Sr2Ca2SiGe in Imma by r²SCAN → unit cell volume 756.6 Å³, number of formula units Z 4
Ti$_3$Nb in I4/mmm, tetragonal by PET-OMAD-S (machine-learned potential) → unit cell volume (Z = 2) 134.0 Å³
Bi$_3$CuSiSe$_7$ in P6$_3$, hexagonal by GGA-PBEsol → unit cell volume (24 atoms) 588.7 Å³, volume per atom 24.53 Å³
ZrRuAl in P-62m, hexagonal by GGA-PBEsol → unit cell volume (9 atoms) 149.9 Å³
stannite Cu$_2$HgGeS$_4$ in I-42m, tetragonal by HSE12s+SOC → unit cell volume (16 atoms) 323.1 Å³
MoMnFeAl in F-43m by TM → unit cell volume (Z = 4) 196.1 Å³
wurtzite zinc sulfide by HSE → unit cell volume (Z = 2) 79.93 Å³, volume per atom 19.98 Å³
PtSSe in Cm by BEEF-vdW → unit cell volume (18 atoms) 410.4 Å³
Rb$_3$SO$_4$F in P-43m, cubic by SevenNet-l3i5 (machine-learned potential) → unit cell volume 186.4 Å³, number of atoms in the cell 9
ZrRu$_2$Au in P4/mmm, tetragonal by r²SCAN → unit cell volume (Z = 1) 63.68 Å³
Mo6OsGe in Pm-3 by r²SCAN → unit cell volume (Z = 1) 121.9 Å³, volume per atom 15.24 Å³
CaAg$_2$Sn in P4/mmm, tetragonal by r2SCAN+SOC → unit cell volume (Z = 1) 88.64 Å³
TiAg$_2$Au in Fmmm, orthorhombic by HSE03 (remark: doubtful) → unit cell volume (16 atoms) 283.0 Å³, volume per atom 17.69 Å³
Hf3FeIr2 in P4/mmm by GGA-PBEsol → unit cell volume 98.45 Å³, number of formula units Z 1, volume per atom 16.41 Å³
WHg$_2$TlF$_6$ in Immm, orthorhombic by r2SCAN+SOC → unit cell volume (Z = 2) 434.1 Å³
TiVCu$_4$Al$_2$ in P4/mmm, tetragonal by r²SCAN → unit cell volume (8 atoms) 105.8 Å³
NiPd4Pt2 in Cmmm by r²SCAN → unit cell volume 205.1 Å³, number of atoms in the cell 14
TiGeO$_4$ in P2/c, monoclinic by r²SCAN → unit cell volume (12 atoms) 116.2 Å³
potassium hexachloroniobate(V) in P2$_1$, monoclinic by optB88-vdW → unit cell volume 455.3 Å³, number of formula units Z 2
NbMn$_2$Al in Fm-3m, cubic by PW91 → unit cell volume 215.7 Å³, number of formula units Z 4
Ti$_3$CrCN$_3$ in Cm, monoclinic by CHGNet 0.3.0 (machine-learned potential) → unit cell volume 151.0 Å³, number of atoms in the cell 16
Cd4Hg4Te7Se in P3m1 by SevenNet-l3i5 (machine-learned potential) → unit cell volume 575.8 Å³, number of atoms in the cell 16, volume per atom 35.99 Å³
ScHfIrAg in F-43m, cubic by r²SCAN → unit cell volume (Z = 4) 290.5 Å³
Cu$_4$CrSe$_5$ in P-3m1, trigonal by r2SCAN+rVV10 → unit cell volume (20 atoms) 386.0 Å³, volume per atom 19.30 Å³